When ordered Mg0.25Hg0.25Zn0.5Se (space group R3m) is calculated with r2SCAN meta-GGA, the lowest optical phonon at the zone centre (negative if imaginary) is 25.08 cm⁻¹, the mean lattice thermal conductivity at 300 K is 1.889 W/(m K), the lattice thermal conductivity across the c axis at 300 K is 2.619 W/(m K) and the mean lattice thermal conductivity at 300 K with a single isotope of each element is 1.949 W/(m K).

When CoAsO4 (space group C2/m) (under 6 GPa) is calculated with r²SCAN+D3(BJ), the lowest optical phonon at the zone centre (negative if imaginary) is 242.4 cm⁻¹.

When PtS (space group P42/m) is calculated with SevenNet-l3i5 (machine-learned potential), the lowest optical phonon at the zone centre (negative if imaginary) is 70.26 cm⁻¹.

When rock-salt SrO (space group Fm-3m) ((001) in-plane biaxial strain of -0.8%) is calculated with DFT (PBEsol), the lowest optical phonon at the zone centre (negative if imaginary) is 191.2 cm⁻¹, the mean electronic relative permittivity is 3.892, the long-wavelength refractive index (mean over directions) is 1.973 and the birefringence (extraordinary less ordinary index) is -0.003. When unstrained SrO (Fm-3m) is measured, the electronic permittivity is 3.31 (square of refractive index, labelled sodium D line). When unstrained SrO (rock-salt, Fm-3m) is measured, the refractive index is 1.87 (at 589 nm).